First-principles data

Rb2VS3 (rubidium vanadium sulfide) (C2/m, #12) by r²SCAN+rVV10 => energy of formation -1.40 eV/atom
Ca7SnN6 (calcium tin nitride) (Ibam, #72), 119Sn Mössbauer resonance by r²SCAN => isomer shift against CaSnO3 or SnO2 (Sn) 0.96 mm/s, quadrupole splitting (Sn) -0.92 mm/s, field gradient Vzz (Sn) 11.0 ×10²¹ V/m², field gradient's asymmetry (Sn) 0.26
Sr-Pd-Sn compound Sr2Pd3Sn2 (C2/m, #12) by r²SCAN => absorption of a small sphere in water (400 to 700 nm) 22 μm²/μm³, absorption of a small sphere in water (700 to 1350 nm) 5.6 μm²/μm³
CSe2 (Cmce), at 6 GPa by rVV10 (remark: doubtful: two programs disagree under rVV10) => lowest optical phonon at the zone centre (negative if imaginary) 60.84 cm⁻¹
non-crystalline P14Se86 by r²SCAN+rVV10 (remark: a learned potential made the glass) => mean Born charge (P) 1.71 e, mean Born charge (Se) -0.28 e
tungstia (WO3) (P4/nmm, #129), -1.2% biaxial strain parallel to (100) by PET-OMAD-S (machine-learned potential) => highest zone-centre vibration of the computed cell 1033 cm⁻¹, energy relative to the unstrained cell 3.120 meV/atom, mean in-plane stress, positive in tension -3.082 GPa
PbUO4 (Pbcm), Pb on U's site by r²SCAN with HSE06 band edges => transition level below conduction band (+2/-2) 2.67 eV
Rh-Ag-Zn compound RhAg2Zn3 (Cmmm, #65) by r²SCAN => colour CIELAB (L*) 80, colour CIELAB (a*) 2, colour CIELAB (b*) 15, colour CIELAB (C*) 15